Computed values

Compound & Space group & System & Functional & Result \\
\hline
monoclinic Cu$_{7}$Ag & C2/m & - & r2SCAN meta-GGA & NN Cu–Cu separation 2.50 Å; shortest Cu–Ag distance 2.58 Å \\
K2Co3O6 & C2 & - & r2SCAN+U & maximum spin moment within an atomic sphere 1.08 Bohr magnetons \\
NpSbTe & P4/nmm & neutral Te-on-Sb antisite, 24-atom cell, from the pure elements & DFT (PBEsol) & formation enthalpy -0.3 eV \\
orthorhombic Zr$_{2}$WMoS$_{8}$ & Pmm2 & - & HSE06+D3(BJ) & DOS within ~0.4 eV of E$_{F}$ 0.349 states/eV per atom \\